formula	space group	method	result
Sn3Ge3Pb2	R3m	HSE06	cell volume (hexagonal axes) 765.2 Å³; number of atoms in the cell 24; volume per atom 31.88 Å³
triclinic CuWO4	P-1	r2SCANh	unit-cell volume (12 atoms) 132.8 Å³
LaAu3 intermetallic	Pmmn, No. 59	r2SCAN	unit cell volume (Z = 2) 180.2 Å³
In2AlSb3	P3m1	PBEsol	unit cell volume (6 atoms) 196.5 Å³
W4Cu3 intermetallic	P6/mmm, No. 191	r2SCAN	conventional cell volume 97.08 Å³; number of formula units Z 1
Ni2ZnSn intermetallic	Fm-3m, No. 225	r2SCAN	unit cell volume 214.7 Å³; number of formula units Z 4
OPPtY	P4/nmm, No. 129	AM05	conventional cell volume (Z = 2) 125.6 Å³; volume per atom 15.71 Å³
Zr2TaN3 (zirconium tantalum nitride)	C2/m, No. 12	HSE06	unit-cell volume 136.3 Å³; number of formula units Z 2
Li2AuCl3 (lithium gold chloride)	P-3m1, No. 164	PET-MAD-S 1.6 (machine-learned potential)	cell volume V 110.1 Å³; number of atoms in the cell 6
ScMgAu2 intermetallic	Fm-3m, No. 225	r2SCAN	volume of the unit cell (Z = 4) 293.3 Å³
S2SiSnTe2	Pm, No. 6	LDA	unit cell volume 144.4 Å³; number of formula units Z 1
B2BaO6Y	R-3, No. 148	HSE06	cell volume V (hexagonal axes) 432.0 Å³; number of formula units Z 3; volume per atom 14.40 Å³
Au4InSn2Bi intermetallic	I4/mmm, No. 139	r2SCAN	cell volume 378.4 Å³; number of atoms in the cell 16
Mn2Al3Si2	Cm	PBEsol	volume of the unit cell (Z = 2) 182.8 Å³
LiNa3NiO12Sn4	P2/m, No. 10	r2SCAN	cell volume V 271.5 Å³; number of formula units Z 1
ThSe3 (thorium selenide)	P2_1/m, No. 11	r2SCAN+rVV10	cell volume (8 atoms) 232.5 Å³
In2La2S5Se	Cm, No. 8	rev-vdW-DF2	unit cell volume 545.5 Å³; number of formula units Z 2
LiLuPtSn intermetallic	F-43m, No. 216	MACE-MPA-0 (machine-learned potential)	cell volume V (Z = 4) 291.7 Å³; volume per atom 18.23 Å³
CaLuPd2 intermetallic	P4/mmm, No. 123	r2SCAN	conventional cell volume (12 atoms) 249.7 Å³
N8Si5Zr	I-4, No. 82	GFN1-xTB (tight binding)	conventional cell volume 308.7 Å³; number of formula units Z 2
VFeSi	Pnma	PBE	unit-cell volume (12 atoms) 146.0 Å³
Sr2Zn5Cd5 intermetallic	P-6m2, No. 187	PET-OMat-S (machine-learned potential)	unit cell volume 272.9 Å³; number of formula units Z 1
BaSrSnS4	Ama2	HSE06	unit cell volume (Z = 4) 815.7 Å³; volume per atom 29.13 Å³
RbPt2S3 (rubidium platinum sulfide)	R-3m, No. 166	r2SCAN	conventional cell volume (hexagonal axes, 36 atoms) 880.8 Å³